Ni5Al3 alloyed with Au at 2 of 15 Ni positions
functional: r²SCAN
volume change on forming from the elements: -8.64 %
heat of formation: -0.5132 eV/atom
energy above competing phases: 0.0286 eV/atom

Au8Al3 alloyed with Ni at 6 of 32 Au positions
functional: r²SCAN
remark: it fails the test of stability
volume change on forming from the elements: -2.53 %
heat of formation: -0.2778 eV/atom
energy above competing phases: 0.0515 eV/atom

co-substituted Ni3Al (Au on 3/15 Ni sites, Sb on 2/5 Al sites)
functional: r²SCAN
remark: it fails the test of stability
volume change on forming from the elements: -12.41 %
heat of formation: -0.2429 eV/atom
energy above competing phases: 0.0627 eV/atom

Au2Pb alloyed with In at 1 of 8 Pb positions
functional: r²SCAN
volume change on forming from the elements: -2.36 %
heat of formation: -0.0676 eV/atom
energy above competing phases: 0.0095 eV/atom

Pd3Sn alloyed with Ni at 5 of 15 Pd positions
functional: r²SCAN
remark: it fails the test of stability
volume change on forming from the elements: -11.95 %
heat of formation: -0.3737 eV/atom
energy above competing phases: 0.0600 eV/atom

Au5Sn alloyed with Zn at 1 of 4 Sn positions
functional: r²SCAN
volume change on forming from the elements: -3.24 %
heat of formation: -0.0380 eV/atom
energy above competing phases: 0.035 eV/atom

NiSn alloyed with Pt at 4 of 10 Ni positions
functional: r²SCAN
volume change on forming from the elements: -8.31 %
heat of formation: -0.4454 eV/atom
energy above competing phases: -0.0139 eV/atom

NiSb phase
functional: r²SCAN
volume change on forming from the elements: -18.7 %
heat of formation: -49.2 kJ/mol
energy above competing phases: -17.4 kJ/mol

Ni2In3 with Cu on 3 of 8 Ni sites
functional: r²SCAN
volume change on forming from the elements: -10.1 %
heat of formation: -0.155 eV/atom
energy above competing phases: 0.0016 eV/atom

Cu3Sb with Co on 4 of 18 Cu sites
functional: r²SCAN
remark: it fails the test of stability
volume change on forming from the elements: -13.1 %
heat of formation: 0.138 eV/atom
energy above competing phases: 0.19 eV/atom

PtGa alloyed with Ni at 2 of 12 Pt positions
functional: r²SCAN
volume change on forming from the elements: -13.7 %
heat of formation: -0.629 eV/atom
energy above competing phases: 0.00097 eV/atom

co-substituted Cu3Al (Ni on 9/18 Cu sites, Zn on 1/6 Al sites)
functional: r²SCAN
volume change on forming from the elements: -5.94 %
heat of formation: -0.293 eV/atom
energy above competing phases: 0.036 eV/atom